Formula, Space group, Case, Theory, Remark, Result
InAs4Te7, "P-3m1, trigonal", -, r2SCAN+rVV10, -, calculated band-gap energy 0.00 eV
TmBi2O4Br, "P4/mmm, tetragonal", -, r2SCAN, -, bismuth electric field gradient (V_zz) -24.8 ×10²¹ V/m²; quadrupole asymmetry parameter for bismuth 0.00; absolute value of the nuclear quadrupole coupling constant of bismuth 253 MHz; Bi NQR frequency ν_NQR (highest line) 42.1 MHz; oxygen electric field gradient (V_zz) 6.11 ×10²¹ V/m²; quadrupole asymmetry parameter for oxygen 0.92
RbTl(SO4)2, "R32, rhombohedral", p-type conduction, r2SCAN with spin–orbit coupling, -, peak thermoelectric power factor per relaxation time at 300 K 9.5 ×10¹⁰ W/(m K² s); peak thermoelectric power factor per relaxation time at 600 K 15 ×10¹⁰ W/(m K² s); peak thermoelectric power factor per relaxation time at 900 K 16 ×10¹⁰ W/(m K² s)
ordered ZnSn0.5Ge0.5As2 (1 0 0), "I-4, tetragonal", 14.4 Å film, BEEF-vdW, -, surface electron affinity (EA) 4.73 eV
ordered La3PTe0.5Se1.5, "C2/m, monoclinic", -, r2SCAN+rVV10, -, stiffness coefficient c46 -11.9 GPa
C3H6N8, P-1, at 0.5 GPa, PET-OMAD-S+D3(BJ) (machine-learned potential), -, lowest ω_opt(Γ) (< 0 if imaginary) 65.72 cm-1
Li6Sr5, "Cmmm, orthorhombic", -, r2SCAN, -, theoretical density 1.88 g/cc; energy above the lowest-energy combination of other phases 34 meV/atom; E_coh 1.65 eV/atom; DOS at the Fermi level 0.74 per eV per atom
Ni2Al, I4/mcm, -, HSE12s, -, volume 11.8 Å3/atom
tetragonal TmAgTe2, -, -, r2SCAN and r2SCAN+rVV10, signs depend on the cell's orientation, linear electrooptic coefficient r41 (electronic only) 0.14 pm/V; linear electrooptic coefficient r63 (electronic only) 0.13 pm/V
ZnMo2O4 (1 1 1), "Fd-3m, cubic", -, r2SCAN+U, may be polar, γ_surf 1.68 J m⁻²
Fe2Co3Al, "Cmmm, orthorhombic", -, r2SCAN+DMFT at 600 K with a fixed double counting, -, "magnetic-ion character at the poorer band edge in DMFT, set to 0 if gapless or if a wide band determines the gap 0.00 %; DMFT average long-lived local moment per Fe atom 2.42 μ_B"
hexagonal La2O2S, P-3m1, -3% uniaxial strain along [1-100], PBEsol, -, "strain-induced change in total energy 6.848 meV/atom; σ (uniaxial, tension positive) -3.667 GPa"